Simulation summary

According to HSE06, LuTaSe4 (P2/c) (-3% strain along the [010] axis, no transverse cell relaxation) has a mean distance to the nearest neighbour of 2.551 Å, a shortest distance from Lu to its first shell of neighbours of 2.847 Å and a longest distance from Lu to its first shell of neighbours of 2.982 Å.